Calculated properties

Formula & Symmetry & System & Method & Result \\
\hline
HgGe$_{3}$Si$_{4}$As$_{2}$ & #164 & - & self-consistent phonons (a learned potential corrected by r2SCAN+rVV10, on DFT's structure as the potential relaxed it when warm) & S$_{vib}$ (300 K, SCPH, r2SCAN-corrected MLIP) 318 J/(mol K); vibrational free energy at 300 K from SCPH with an r2SCAN-corrected potential -12.4 meV per atom; equilibrium volume at 300 K (SCPH, r2SCAN-corrected MLIP) 23.48 A^3/atom; anharmonicity score σ^A at 300 K from SCPH using an r2SCAN+rVV10-corrected MLIP 0.18 \\
Mg$_{3}$ZnN & #221 & temperature: 300 & self-consistent phonons (a learned potential corrected by r2SCAN, on DFT's structure as the potential relaxed it when warm) & S$_{vib}$ (300 K, SCPH, r2SCAN-corrected MLIP) 127.5 J/(mol K); minimum T with no imaginary phonon modes (SCPH + r²SCAN-corrected MLIP) 0.0 K; σ^A (300 K, SCPH, r2SCAN-corrected MLIP, no zero-point motion) 0.22 \\
Pd$_{6}$BH$_{2}$ & #12 & temperature: 300 & self-consistent phonons (a learned potential corrected by r2SCAN, on DFT's structure as the potential relaxed it when warm) & S$_{vib}$ (300 K, SCPH, r2SCAN-corrected MLIP) 253.8 J/(mol K); σ^A (300 K, SCPH, r2SCAN-corrected MLIP, no zero-point motion) 0.50 \\
NaSrYH$_{6}$ & #143 & temperature: 300 & self-consistent phonons (a learned potential corrected by r2SCAN, on DFT's structure as the potential relaxed it when warm) & S$_{vib}$ (300 K, SCPH, r2SCAN-corrected MLIP) 125.1 J/(mol K); minimum T with no imaginary phonon modes (SCPH + r²SCAN-corrected MLIP) 0.0 K; σ^A (300 K, SCPH, r2SCAN-corrected MLIP, no zero-point motion) 0.29 \\